- HfNi2Al5 (I4/mmm): DFT-r2SCAN enthalpy of formation -0.58 eV/atom